CaLa2Cu2Al7 (R-3m, No. 166)
functional: r²SCAN
reflectance at 450 nm: 62 %
reflectance at 550 nm: 63 %
reflectance at 633 nm: 64 %
reflectance at 650 nm: 64 %

Mg in place of Ge or Si at the interface of Si0.75Ge0.25 on Si(001), 1.69×10¹⁴ per cm²
functional: HSE
remark: the alloy is an ordered stand-in
segregation energy relative to bulk silicon: -0.30 eV
ΔE_seg (Si0.75Ge0.25 bulk → interface): 0.05 eV
partition energy in Si0.75Ge0.25 relative to Si: -0.34 eV

In2SiTe (I-42d), (211) surface
functional: r²SCAN+rVV10
surface energy γ: 0.67 J/m²

Cd3BeO4 (Pmn2_1, No. 31)
functional: r²SCAN
K_0: 129 GPa

Ag2Au3Sn2 (C2/m)
functional: r²SCAN
ε″ (interband, 0.5 eV): 76
ε″ (interband, 0.75 eV): 67
ε″ (interband, 1 eV): 47
ε″ (interband, 1.25 eV): 37
ε″ (interband, 1.5 eV): 32
ε″ (interband, 2 eV): 20

BaAl2Si2 (Cmcm, No. 63)
functional: r²SCAN with spin–orbit coupling
remark: The undoped crystal's own electrons and holes change the coefficient by 10 μV/K or more up to 10²¹ per cm³ at 300 K, up to 10²¹ at 600 K and up to 10²¹ at 900 K, and the second set's often at heavier doping and lower temperature too. Those values, of which some even have their sign reversed, hang on the overlap, and on giving electrons and holes the same relaxation time. r2SCAN can close a real gap
thermoelectric power of the undoped crystal at room temperature with density-of-states scattering: 11 μV K⁻¹
thermoelectric power of the undoped crystal at 900 K with density-of-states scattering: 5 μV K⁻¹

CaCu2S2 (P-3m1, No. 164), holes
functional: HSE06 with spin–orbit coupling
max. power factor/τ (T = 300 K): 14 ×10¹⁰ W/(m K² s)
max. power factor/τ (T = 600 K): 38 ×10¹⁰ W/(m K² s)
max. power factor/τ (T = 900 K): 66 ×10¹⁰ W/(m K² s)

Rb4KTlCd2Ga2Se8 (P2_1, No. 4), temperature: 300
functional: Boltzmann equation in r²SCAN
Tr(κ_L)/3 at room temperature from DFT (r2SCAN) and the Boltzmann transport equation: 0.25 W m-1 K-1
worst-direction phonon thermal conductivity k_ph at room temperature (Boltzmann transport, r2SCAN): 0.20 W m-1 K-1
ratio of maximum to minimum directional lattice thermal conductivity at room temperature from the Boltzmann transport equation with the r2SCAN functional: 1.60
r2SCAN average phonon linewidth-to-frequency ratio at room temperature: 6.0 %
relative coherence contribution to the lattice thermal conductivity at room temperature (r2SCAN): 58 %